First-principles data

MnCo₄Al₃ (Pmmm, #47) | DFT-r2SCAN | single-crystal elastic constant C44 90.0 GPa | single-crystal elastic constant C55 159 GPa | single-crystal elastic constant C66 160 GPa
Ti₄₅Se₁₆ (C2/m, #12) | DFT-r2SCAN | single-crystal elastic constant C11 215 GPa | single-crystal elastic constant C12 89.2 GPa | single-crystal elastic constant C13 89.4 GPa | single-crystal elastic constant C22 197 GPa | single-crystal elastic constant C23 87.9 GPa | single-crystal elastic constant C33 212 GPa
pyrite-type NiAs₂ | DFT-r2SCAN | single-crystal elastic constant C11 280 GPa | single-crystal elastic constant C12 50.5 GPa | single-crystal elastic constant C44 56.5 GPa
Bi₄SnS₇ (P2₁/m, #11) | r²SCAN+rVV10 | single-crystal elastic constant C46 1.5 GPa
Ca₃Fe₆Sn₂O₁₆ (Pm, #6) | r²SCAN+U | single-crystal elastic constant C44 82.1 GPa | single-crystal elastic constant C55 70.9 GPa | single-crystal elastic constant C66 58.0 GPa | single-crystal elastic constant C15 2.9 GPa | single-crystal elastic constant C25 -6.0 GPa | single-crystal elastic constant C35 -5.1 GPa
Ca₂NiRhGa (Imm2, #44) | DFT-r2SCAN | single-crystal elastic constant C11 137 GPa | single-crystal elastic constant C12 46.2 GPa | single-crystal elastic constant C13 69.7 GPa | single-crystal elastic constant C22 103 GPa | single-crystal elastic constant C23 39.1 GPa | single-crystal elastic constant C33 122 GPa
BiZr₂O₂ (I4/mmm, #139) | DFT-r2SCAN | single-crystal elastic constant C11 267 GPa | single-crystal elastic constant C12 97.2 GPa | single-crystal elastic constant C13 82.3 GPa | single-crystal elastic constant C33 231 GPa | single-crystal elastic constant C44 60.6 GPa | single-crystal elastic constant C66 75.0 GPa
wolframite-type NiMoO4 (P2/c) | r²SCAN+U | single-crystal elastic constant C44 73.1 GPa | single-crystal elastic constant C55 93.5 GPa | single-crystal elastic constant C66 26.5 GPa | single-crystal elastic constant C15 -11.0 GPa | single-crystal elastic constant C25 5.7 GPa | single-crystal elastic constant C35 -33.5 GPa
ordered ZnSiAs₀.₅P₁.₅ (C2, #5) | DFT-r2SCAN | single-crystal elastic constant C46 0.5 GPa
BaAs (Immm, #71) | r²SCAN+rVV10 | single-crystal elastic constant C11 51.1 GPa | single-crystal elastic constant C12 23.0 GPa | single-crystal elastic constant C13 17.3 GPa | single-crystal elastic constant C22 60.6 GPa | single-crystal elastic constant C23 29.2 GPa | single-crystal elastic constant C33 63.1 GPa
Sc₂MoB₆ (P6/mmm, #191) | DFT-r2SCAN | single-crystal elastic constant C11 596 GPa | single-crystal elastic constant C12 43.6 GPa | single-crystal elastic constant C13 116 GPa | single-crystal elastic constant C33 388 GPa | single-crystal elastic constant C44 236 GPa
Bi₃InS₆ (Cmc2₁, #36) | r²SCAN+rVV10 and r²SCAN | single-crystal elastic constant C44 19.3 GPa | single-crystal elastic constant C55 12.6 GPa | single-crystal elastic constant C66 12.9 GPa
K₂Cu₃US₅ (Cmcm, #63) | DFT-r2SCAN | single-crystal elastic constant C44 14.5 GPa | single-crystal elastic constant C55 20.1 GPa | single-crystal elastic constant C66 21.2 GPa
bct Sn (I4/mmm, #139) | DFT-r2SCAN | single-crystal elastic constant C11 59.5 GPa | single-crystal elastic constant C12 37.9 GPa | single-crystal elastic constant C13 47.2 GPa | single-crystal elastic constant C33 84.2 GPa | single-crystal elastic constant C44 6.1 GPa | single-crystal elastic constant C66 29.6 GPa
CsCdPO₄ (P2₁, #4) | DFT-r2SCAN | single-crystal elastic constant C44 14.7 GPa | single-crystal elastic constant C55 13.0 GPa | single-crystal elastic constant C66 18.3 GPa | single-crystal elastic constant C15 -4.7 GPa | single-crystal elastic constant C25 3.3 GPa | single-crystal elastic constant C35 -6.0 GPa
Sc₂Ag₂In (P4/mbm, #127) | DFT-r2SCAN | single-crystal elastic constant C11 137 GPa | single-crystal elastic constant C12 62.9 GPa | single-crystal elastic constant C13 68.2 GPa | single-crystal elastic constant C33 102 GPa | single-crystal elastic constant C44 49.8 GPa | single-crystal elastic constant C66 40.6 GPa
Sr2LaIr (Amm2) | r²SCAN+rVV10 | single-crystal elastic constant C11 79.8 GPa | single-crystal elastic constant C12 30.0 GPa | single-crystal elastic constant C13 10.8 GPa | single-crystal elastic constant C22 67.4 GPa | single-crystal elastic constant C23 18.1 GPa | single-crystal elastic constant C33 39.1 GPa
PdPt3Si4 (Pm) | DFT-r2SCAN | single-crystal elastic constant C46 7.4 GPa
SbB₂O₄F (P3₂, #145) | DFT-r2SCAN | single-crystal elastic constant C11 137 GPa | single-crystal elastic constant C12 33.3 GPa | single-crystal elastic constant C13 41.7 GPa | single-crystal elastic constant C33 217 GPa | single-crystal elastic constant C44 51.8 GPa | single-crystal elastic constant C14 -3.3 GPa
Ag2AlAsS4 (P1) | DFT-r2SCAN | single-crystal elastic constant C45 -0.8 GPa | single-crystal elastic constant C46 -4.0 GPa | single-crystal elastic constant C56 3.0 GPa
BaSr6Ir (C2/c) | DFT-r2SCAN | single-crystal elastic constant C46 0.8 GPa
Ca₂Mg₃Pt₂ (C2/m, #12) | DFT-r2SCAN | single-crystal elastic constant C44 40.2 GPa | single-crystal elastic constant C55 26.8 GPa | single-crystal elastic constant C66 31.6 GPa | single-crystal elastic constant C15 2.0 GPa | single-crystal elastic constant C25 3.1 GPa | single-crystal elastic constant C35 7.9 GPa
C₁₂H₁₆N₄Na (C2/c, #15) | r²SCAN+rVV10 | single-crystal elastic constant C46 -5.3 GPa
MgAg₁₂Al₆ (R3̄, #148) | DFT-r2SCAN | single-crystal elastic constant C15 -16.2 GPa
Sm2EuBeO5 (P21/c) | DFT-r2SCAN | single-crystal elastic constant C46 5.5 GPa
stannite Cu₂CoSiS₄ | r²SCAN and PBEsol+U | single-crystal elastic constant C11 121 GPa | single-crystal elastic constant C12 76.3 GPa | single-crystal elastic constant C13 70.5 GPa | single-crystal elastic constant C33 121 GPa | single-crystal elastic constant C44 49.9 GPa | single-crystal elastic constant C66 55.6 GPa
Gd4Zr3O12 (P-1) | DFT-r2SCAN | single-crystal elastic constant C45 -1.0 GPa | single-crystal elastic constant C46 4.0 GPa | single-crystal elastic constant C56 7.3 GPa
C₅H₆ClN₃O₂ (P1̄, #2) | r²SCAN+rVV10 | single-crystal elastic constant C45 4.3 GPa | single-crystal elastic constant C46 -0.7 GPa | single-crystal elastic constant C56 0.4 GPa
Ir₂GeSb (Pmc2₁, #26) | DFT-r2SCAN | single-crystal elastic constant C11 284 GPa | single-crystal elastic constant C12 117 GPa | single-crystal elastic constant C13 130 GPa | single-crystal elastic constant C22 222 GPa | single-crystal elastic constant C23 126 GPa | single-crystal elastic constant C33 317 GPa
FeVO₃ (P2₁/c, #14) | r²SCAN+U | single-crystal elastic constant C46 -0.3 GPa
ordered CaGa₁.₅Al₂.₅ (P4̄m2, #115) | DFT-r2SCAN | single-crystal elastic constant C11 86.7 GPa | single-crystal elastic constant C12 52.9 GPa | single-crystal elastic constant C13 35.6 GPa | single-crystal elastic constant C33 144 GPa | single-crystal elastic constant C44 26.4 GPa | single-crystal elastic constant C66 28.4 GPa
ordered Ba₀.₅Ca₀.₅MgGa (P3̄m1, #164) | DFT-r2SCAN | single-crystal elastic constant C11 82.6 GPa | single-crystal elastic constant C12 21.9 GPa | single-crystal elastic constant C13 11.8 GPa | single-crystal elastic constant C33 59.9 GPa | single-crystal elastic constant C44 17.7 GPa | single-crystal elastic constant C14 -0.1 GPa